According to DFT-r2SCAN, the (0001) surface of Zr2Zn3Al in R-3m (remark: on the Zr side of (0001), next to Zr) has an Ea(CH₄(g) dissociative adsorption, r2SCAN) of 0.763 eV, an activation barrier Ea for CH₄(ads) dissociation calculated with the r2SCAN functional of 1.02 eV and a CH₄ dissociation TS energy (r2SCAN) of 0.76 eV. According to DFT-r2SCAN, a Co₅MnGe₃(10-10) slab in P6₃/mcm, No. 193 (remark: on the second side of (10−10), next to Co) has an Ea(CH₄(g) dissociative adsorption, r2SCAN) of 0.93 eV, a CH₄ dissociated-state energy with the fragments next to each other (r2SCAN meta-GGA) of 0.60 eV and a CH₄ dissociation TS energy (r2SCAN) of 0.93 eV.